Na2PtH4 (I4/mmm); r²SCAN+rVV10; bulk modulus: 28 GPa
WFeSi (Pnma); r2SCAN meta-GGA; bulk modulus: 231 GPa